Task: estimate the DFT (r2SCAN) result for orthorhombic CsSmMnSe$_{3}$ in #63.
Answer: Néel temperature T$_{N}$ with the 4f magnetic moments neglected 90 K, mean-field ordering temperature excluding 4f moments 203 K, θ$_{CW}$ without 4f moments -258 K, spin-wave bandwidth 25 meV and maximum magnon propagation speed 16 km s⁻¹